DFT results

* orthorhombic SnS (space group No. 62), substitutional Li on the Sn site: DD-RSH-CAM trap level E_t − E_v (0/-) 0.00 eV, trap depth E_c − E_t (0/-) 1.08 eV
* Bi2ZnF12 (space group No. 2): HSE06 hybrid DFT high-frequency dielectric constant 2.49, refractive index (RI) 1.58, double refraction 0.004, below-bandgap Fresnel reflectance 0.050, clamped-ion polarisability 15.8 Å³ per formula unit
* BaZrSb2 (space group R-3m): r2SCAN+rVV10 electric field gradient (EFG) V_zz at barium nuclei -3.04 ×10²¹ V/m², (V_xx − V_yy)/V_zz at the Ba site 0.00, magnitude of the Ba quadrupole coupling constant 17.3 MHz, highest NQR transition frequency for Ba 8.67 MHz, electric field gradient (EFG) V_zz at zirconium nuclei -2.35 ×10²¹ V/m², (V_xx − V_yy)/V_zz at the Zr site 0.00
* Mg2ZnGa5 (space group No. 55): r2SCAN meta-GGA Zn 3d PDOS at E_F (states/eV/Zn atom) 0.011, Ga 4s PDOS at E_F (states/eV/Ga atom) 0.12, Ga 4p PDOS at E_F (states/eV/Ga atom) 0.31
* α-BP3N6: r2SCAN meta-GGA C44 144 GPa, C55 164 GPa, C66 132 GPa, C15 -14.0 GPa, C25 -1.8 GPa, C35 -6.5 GPa
* Zn2WO4 (space group No. 15), (1 1 0) face, Zn-terminated, with O beneath: r2SCAN+U Δz of surface Zn (positive away from the slab center) -0.46 Å
* WSTe, 2D sheet: HSE06@PBE theoretical minimum direct band gap 2.054 eV
* CeAgH2Br8 (space group No. 2): r2SCAN+rVV10 magnetization M 0.00 μ_B/atom
* MgPdZn2 (space group I4/mmm): r2SCAN meta-GGA g(E_F) 0.20 per eV per atom
* Sr2InMoO6 (space group No. 14): r2SCAN+U and HSE06 wavenumber of the most intense infrared band 583 cm-1, intensity of the strongest IR band 1591 km/mol, total IR intensity 11102 km/mol, highest polar longitudinal optical phonon frequency 754 cm-1
* Ca4Mg4Sn3Ge (space group No. 107): HSE06 hybrid DFT bulk modulus 43 GPa
* ilmenite CdSnO3: r2SCAN meta-GGA conduction-band density of states effective mass 0.21 m₀, hole DOS mass 14.76 m₀, smallest splitting between the lowest and next conduction bands near the conduction band minimum 4.47 eV, effective electron mass m_n* in the direction of lowest mass 0.21 m₀, effective electron mass m_n* in the direction of largest mass 0.22 m₀, splitting between the spin-up and spin-down conduction band minima 0.00 eV
* RbTlNpF6 (space group P-31c): r2SCAN+U occupation n_4p per Rb atom 6.0, occupied Rb 4p band centre relative to the VBM -9.30 eV, occupation n_6s per Tl atom 1.9, occupied Tl 6s band centre relative to the VBM -2.91 eV, occupation n_6p per Tl atom 0.3, occupied Tl 6p band centre relative to the VBM -4.10 eV
* Rh4IrPt7 (space group No. 164): r2SCAN meta-GGA color coordinate L* 92, CIELAB a* -1, yellowness (b*) 3, colour coordinate C* (CIELAB) 3
* C6H10N4O8S2Zn (space group No. 2): r2SCAN+rVV10 theoretical rate of change of the minimum vertical gap with the natural logarithm of volume 1.56 eV, modulus of hydrostatic compression 31.1 GPa
* Ca2Ag2Ge (space group No. 12): r2SCAN meta-GGA interband part of Im ε(ω) at a photon energy of 3 eV 6.7, interband part of Im ε(ω) at a photon energy of 5 eV 4.5